DFT results

Compound; Symmetry; System; Theory; Remark; Calculated band gap [eV]
NbSe₂Br₂; P1̄; -; HSE06+D3(BJ); -; 1.76
SiN2; Pa-3; +2.4% biaxial strain in the (001) plane, other dimensions held; DFT (PBEsol); -; 4.74
CsSrTaO4; P21/m; -; hybrid DFT (HSE06); -; 5.59
Mo₂LuCsO₈; P3̄m1; -; hybrid DFT (HSE06); -; 5.58
YbNaP₂O₇; P2₁/c; -; hybrid DFT (HSE06); -; 5.01
GeAt₂; P6₃mc; -; RS-DDH; -; 1.73
InBi₃S₆; R3m; -; optB86b-vdW; -; 0.79
ordered In₀.₅Al₀.₅As; P3m1; -; evGW0@r2SCAN; -; 1.55
PtScSi₃; P2/m; -; DFT (r2SCAN); -; 0.00
CeCsSiSe₄; P2₁2₁2₁; -; r2SCAN+rVV10; -; 0.97
Ga₃Pr₃Ge₂O₁₀S₃; P6̄2c; r2SCAN-optimized structure; an optimally tuned hybrid; 4f levels left out; 5.60
InMnYS₃; Pnma; -; hybrid DFT (HSE06); -; 1.80